Crystal  Space group  Case  Method  Remark  Result
Pt₂BaP₂  P4/nmm  -  r2SCAN  -  Bader partial charge averaged over Ba sites 1.35 e; Bader partial charge averaged over Pt sites -0.49 e; Bader partial charge averaged over P sites -0.19 e
beta-tungstia  Pbcn  Cuᵢ center, Δμ at the growth limit of lowest defect ΔHf  r²SCAN with HSE06 band edges  further charges may be stable  defect formation energy of the +3 charge state for EF at the valence band edge -5.12 eV; defect formation energy of the +2 charge state for EF at the valence band edge -4.35 eV; defect formation energy of the +1 charge state for EF at the valence band edge -2.03 eV; defect formation energy of the 0 charge state for EF at the valence band edge 0.84 eV
Ta₃BC₂  Pmmn  -  r2SCAN  -  E_f -0.73 eV per atom
Al₄Zn₃  C2/m  -  r2SCAN  -  unscreened plasma energy of the conduction electrons 9.59 eV; lowest principal unscreened plasma frequency 8.90 eV; energy of the lowest plasmon mode 14.47 eV; localised surface plasmon Q factor (−ε1/ε2) for 633 nm light 1.9; solar absorptivity of the opaque material 11 %; visible light transmittance of a 10 nm film 9 %
orthorhombic perovskite scandium orthoaluminate  -  -  Boltzmann equation in r²SCAN  -  fractional contribution of intermode tunnelling to κph at T = 300 K from the phonon Boltzmann equation in r2SCAN 5.52 %; max/min LTC anisotropy at 300 K (DFT-r2SCAN + BTE) 1.16; lattice thermal conductivity along the least conductive direction at 300 K (BTE, r2SCAN) 10.87 W/(m·K); mean relative phonon linewidth at 300 K (BTE, r2SCAN) 1.21 %; average lattice thermal conductivity at 300 K (r2SCAN) 11.7 W/(m·K)
Ba₃Si₂P₄  C2/c  -  r²SCAN+SOC  The undoped crystal's own electrons and holes change the coefficient by 10 μV/K or more up to 10¹⁹ per cm³ at 900 K, and the second set's often at heavier doping and lower temperature too. Those values, of which some even have their sign reversed, hang on the gap, and on giving electrons and holes the same relaxation time. r2SCAN usually makes a gap too narrow. HSE06 gives these bands a gap of 1.24 eV  intrinsic thermopower at 600 K with a scattering rate proportional to the density of states -732 uV/K; intrinsic thermopower at 900 K with a scattering rate proportional to the density of states -500 uV/K
Ti₄C₂ON  R-3m  -  r2SCAN  -  electric field gradient (EFG) Vzz at nitrogen nuclei -0.23 ×10²¹ V/m²; nitrogen electric field gradient (EFG) asymmetry parameter 0.00; abs(CQ) for N 0.112 MHz; highest N NQR frequency 0.084 MHz
Zn₆Hf₆N  Fd-3m  -  r2SCAN  -  magnetic moment 0.10 Bohr magnetons per atom
Sb₂TeI  R-3m  gap: own, wavelength: 193, period: 100, width: 30, height: 150  Meep, on r²SCAN+rVV10  -  polarization extinction ratio (PER) of the wire grid at 193 nm 6.9 dB; transmittance of the wire-grid polariser at a wavelength of 193 nm 20 %
MoTaN₂  Pmmn  -  r2SCAN  -  E_f -0.74 eV per atom
Al₂RhFe  P4/mmm  double counting: fixed, bands: r2scan, kelvin: 600  r²SCAN+DMFT at 600 K with a fixed double counting, paramagnetic  -  DMFT bandgap Eg in the PM phase 0.0 eV; ratio of the DMFT effective mass to the band mass 1.40; γ_DMFT per f.u. 6.7 mJ/(mol K²); maximum single-axis long-lived local moment of the paramagnetic phase from DMFT 0.30 μ_B; largest instantaneous local magnetic moment along one axis from DMFT 1.57 μ_B
bixbyite scandium sesquioxide  -  Mg diffusing interstitially, 2+ charge state  RPA+ on HSE06's orbitals  1 of the search's elastic bands or relaxations gave no result, which could hide a lower path; this method missed its lab check  migration barrier in all three dimensions 1.63 eV
PtRuSb₆  C2/m  antimony-121 Mössbauer spectra  r²SCAN+rVV10  -  mean isomer shift δ with respect to InSb -0.39 mm/s
RuNd₃O₇  Amm2  -  r2SCAN  -  n-type DOS effective mass 2.6 mₑ; effective density of states at the conduction band edge at 300 K 1e+20 cm⁻³; energy of the next same-spin conduction band above the lowest conduction band 0.00 eV; effective hole mass 38 mₑ; m*_DOS,h 14 mₑ; hole effective density of states (Nv) at 300 K 1.3e+21 cm⁻³
Li3LaAs2  P-3m1  -  HSE06+D3  -  calculated smallest direct gap 1.21 eV; calculated Eg (with SOC) 0.62 eV; ρ 4.83 g/cm^3; energy above the convex hull of competing phases -41 meV/atom
Au₂Sb₃Xe₂F₁₉  P-1  (010) facet, terminated by half a layer of F over Xe, from the bulk band edges  r²SCAN+rVV10  -  surface ionization energy 8.00 eV